{"formula": "Br2ClSrTl", "sg": "Cmcm", "xc": "r2SCAN+rVV10", "energy above the hull (EAH) [meV per atom]": 51, "energy of cohesion [eV per atom]": 3.67, "theoretical density [g/cm^3]": 4.89, "E_form (SOC) [eV per atom]": -1.920}
{"formula": "Nd4FeOS6", "sg": "P63mc", "xc": "DFT (r2SCAN)", "remark": "4f levels left out", "energy above the hull (EAH) [meV per atom]": 37, "theoretical density [g/cm^3]": 5.50, "total magnetization excluding 4f moments [μB per formula unit]": 4}
{"formula": "CsF6LiTi", "sg": "Pbcn", "xc": "DFT (r2SCAN)", "energy above the hull (EAH) [meV per atom]": 0.0, "energy of cohesion [eV per atom]": 4.89, "theoretical density [g/cm^3]": 3.57}
{"formula": "F6Rb4Zn", "sg": "R-3c", "xc": "DFT (r2SCAN)", "energy above the hull (EAH) [meV per atom]": 17, "energy of cohesion [eV per atom]": 3.73, "theoretical density [g/cm^3]": 4.16}